According to r2SCAN+rVV10, the (0001) surface plane of BSe [No. 160] has a surface energy of 0.1 J/m2.

According to r2SCAN+rVV10, the (331) surface plane of CaYIr$_4$ [No. 216] has a surface energy of 2.3 J/m2.

According to r2SCAN, the (10-10) surface of Sn3SiO8 [P3221] has a surface energy of 0.8 J/m2.

According to MACE-MPA-0 (machine-learned potential), the (10$\bar{1}$1) surface plane of Cr$_2$Mn [No. 164] (9.9 Å thick film) has a surface energy of 3.3 J/m2.

As measured, H2O (ice I (hexagonal), P63/mmc) has a mean surface energy of 0.109 J/m² (273 K, solid-vapour interface). At the r2SCAN level, the (211) surface plane of ice VIII (H$_2$O) shows a surface energy of 0.3 J/m2.

According to HSE06, the (100) surface of ZrAuCu [I4mm] (8.5 Å film) (remark: doubtful: it includes the strain energy of another functional's geometry) has a surface energy of 1.9 J/m2.

According to r2SCAN, the (101) surface plane of Pt$_2$CuAl [No. 123] has a surface energy of 2.0 J/m2.

According to r2SCAN, the (110) surface plane of CdSiSb$_2$ [No. 122] (9.0 Å thick film) has a surface energy of 0.5 J/m2.

According to r2SCAN, the (107) surface plane of Th$_3$Al$_2$C$_2$ [No. 139] has a surface energy of 1.3 J/m2.

At the PET-MAD-S 1.6 (machine-learned potential) level, the (001) surface plane of Li$_3$Ba$_2$NbN$_4$ [No. 15] (14.3 Å thick film) shows a surface energy of 1.0 J/m2.

According to r2SCAN, the (20-23) surface of CrAs [P63/mmc] has a surface energy of 1.3 J/m2.

At the r2SCAN level, the (0001) surface of LaGaTe2 [R-3m] shows a surface energy of 0.1 J/m2.

According to r2SCAN+SOC, the (001) surface of La3Ag3In [P-1] (14.6 Å film) (remark: doubtful: it includes the strain energy of another functional's geometry) has a surface energy of 0.8 J/m2.

At the PBEsol level, the (100) surface plane of Mo$_4$CH$_2$ [No. 55] shows a surface energy of 2.9 J/m2.

At the r2SCAN level, the (111) surface plane of Hf$_2$Ru$_4$SnGe [No. 123] shows a surface energy of 2.5 J/m2.

According to r2SCAN, the (100) surface plane of Ra$_4$Ta$_4$O$_{11}$ [No. 123] has a surface energy of 1.0 J/m2.

At the r2SCAN level, the (100) surface plane of WCoBe [No. 74] shows a surface energy of 3.3 J/m2.

According to r2SCAN, the (010) surface plane of ScSeF [No. 63] has a surface energy of 0.3 J/m2.

According to HSE06, the (100) surface plane of TiIrAu [No. 12] (8.7 Å thick film) (remark: doubtful: it includes the strain energy of another functional's geometry) has a surface energy of 2.0 J/m2.

According to r2SCAN, the (100) surface of CuZnAuSiTe4 [I-4] has a surface energy of 0.4 J/m2.

According to r2SCAN+rVV10, the (001) surface plane of LaScSi$_3$ [No. 63] has a surface energy of 1.1 J/m2.

According to LDA, the (100) surface plane of GeSiC [No. 109] (10.0 Å thick film) (remark: doubtful: it includes the strain energy of another functional's geometry) has a surface energy of 1.4 J/m2.

At the r2SCAN level, the (010) surface of CuMnTeO6 [Pc] shows a surface energy of 1.1 J/m2.

At the r2SCAN level, the (001) surface plane of Ti$_5$Co$_5$Sn$_2$C$_3$ [No. 139] shows a surface energy of 2.2 J/m2.